Simulation summary

tetragonal BaCoGe3 in I4mm | r²SCAN | volume of the conventional unit cell: 201.8 Å³ | number of atoms in the cell: 10
HfTi2NiSi4 in Pm | PET-OMat-S (machine-learned potential) | volume of the unit cell: 118.5 Å³ | number of atoms in the cell: 8
hexagonal BaCr2ReO6 in P6_322 | r²SCAN+U | cell volume V (Z = 2): 290.6 Å³ | volume per atom: 14.53 Å³
rock-salt ZnTe in Fm-3m | SCAN | volume of the conventional unit cell (8 atoms): 183.5 Å³
tetragonal FePt2Ni in P4/mmm | EAM (force field) | unit cell volume: 50.82 Å³ | number of formula units Z: 1
rhombohedral GaAl4As3N2 in R3m | PET-OMAD-S (machine-learned potential) | cell volume V (hexagonal axes, Z = 3): 527.6 Å³
RbNaPtI6 in F-43m | PET-OMat-S (machine-learned potential) | cell volume V: 1471 Å³ | number of formula units Z: 4
tetragonal PbF4 in I4/mmm | vdW-DF-cx | unit cell volume (Z = 2): 154.6 Å³
hexagonal SrAs in P-6m2 | r²SCAN+rVV10 | volume of the conventional unit cell: 122.6 Å³ | number of formula units Z: 2 | volume per atom: 30.66 Å³
monoclinic LiTl7Ti8W8O40F8 in Cm | r²SCANh | volume of the unit cell: 2163 Å³ | number of atoms in the cell: 144 | volume per atom: 15.02 Å³
cubic LiScPtSn in F-43m | r²SCAN | unit cell volume: 272.9 Å³ | number of atoms in the cell: 16
monoclinic Hg2TeBr3 in C2/m | r²SCAN+rVV10 | unit cell volume (Z = 4): 770.6 Å³
tetragonal Mn3Al5 in P4/mmm | LDA | volume of the unit cell (8 atoms): 99.93 Å³
Pr2NiGa12 in P4/nbm | r²SCAN | conventional cell volume (Z = 2): 558.3 Å³
orthorhombic RhCu5 in Cmmm | r²SCAN | unit-cell volume (Z = 2): 142.8 Å³
monoclinic Bi3ScS3Te3 in Pm | r²SCAN+D3(BJ)-ATM | volume of the conventional unit cell (10 atoms): 295.8 Å³
MgCrAlO4 spinel in Imma | HSE06 | unit-cell volume: 274.1 Å³ | number of atoms in the cell: 28
Zn2SiO4 in R-3 | HSE06 | unit cell volume (hexagonal axes): 1579 Å³ | number of formula units Z: 18
orthorhombic NbTe5 in Cmcm | r²SCAN+rVV10 | volume of the unit cell (Z = 4): 774.2 Å³
Ga8N4P2SbAs in Cm | PBEsol | cell volume V (Z = 2): 530.8 Å³
rhombohedral Mg3CdPbO6 in R3m | PBEsol | volume of the unit cell (hexagonal axes, Z = 3): 452.3 Å³
monoclinic Fe2Ga2VO8 in P2_1/m | r²SCAN+U | volume of the unit cell: 292.8 Å³ | number of formula units Z: 2
cubic Mn3Ga in Fm-3m | PBEsol (remark: not the ground state) | unit-cell volume (16 atoms): 180.3 Å³
Ni2In-type CaF2 in P63/mmc | r²SCAN+rVV10 | cell volume (6 atoms): 70.56 Å³ | volume per atom: 11.76 Å³